Calculated properties

MgSnO2F2 (Pmmm) / r²SCAN, harmonic / 1D u_rms(Sn) at 298 K (r2SCAN): 0.056 Å